{"formula": "rock-salt PbTe", "sg": "Fm-3m", "xc": "LDA", "unit cell volume (8 atoms) [Å³]": 260.9, "volume per atom [Å³]": 32.61}
{"formula": "layered LiMoO2", "sg": "No. 166", "xc": "PBEsol", "cell volume (hexagonal axes) [Å³]": 105.6, "number of atoms in the cell": 12, "volume per atom [Å³]": 8.798}
{"formula": "CFe3Mg", "sg": "No. 221", "xc": "mBEEF", "remark": "doubtful", "volume of the unit cell [Å³]": 57.59, "number of atoms in the cell": 5}
{"formula": "MnPt8", "sg": "No. 139", "xc": "r2SCAN", "unit cell volume (Z = 2) [Å³]": 272.4}
{"formula": "C4Si3Ti", "sg": "No. 38", "xc": "PET-OMAD-S (machine-learned potential)", "unit-cell volume (Z = 2) [Å³]": 176.5}
{"formula": "PbSSeSn", "sg": "No. 160", "xc": "MACE-MPA-0 (machine-learned potential)", "volume of the unit cell (hexagonal axes) [Å³]": 331.4, "number of formula units Z": 3, "volume per atom [Å³]": 27.61}
{"formula": "GeLiNaSe4Zn", "sg": "No. 7", "xc": "r2SCAN", "conventional cell volume [Å³]": 409.0, "number of formula units Z": 2}
{"formula": "LaNa2O6Pu", "sg": "No. 14", "xc": "r2SCAN", "cell volume V (20 atoms) [Å³]": 288.4}